Computed values

## La4BiAsS2 in P2/m
r²SCAN+rVV10 results
K0: 72 GPa

## Sc8Sb2TeSeI8 in P2/m
r2SCAN meta-GGA results
K0: 19 GPa

## Ba3Lu4O9 in R-3
DFT (PBEsol) results
K0: 120 GPa

## trigonal LaAl2Ge2 in P-3m1
r2SCAN meta-GGA results
K0: 73 GPa

## monoclinic LaSb3Te6 in P2_1/m
r²SCAN+rVV10 results
K0: 29 GPa

## triclinic C2H7O8P2Yb in P-1
r²SCAN+rVV10 results
K0: 37 GPa

## hexagonal Sc5Ir3 in P6_3/mcm
r2SCAN meta-GGA results
K0: 115 GPa

## tetragonal Ti3Te2 in I4/mmm
r2SCAN meta-GGA results
K0: 39 GPa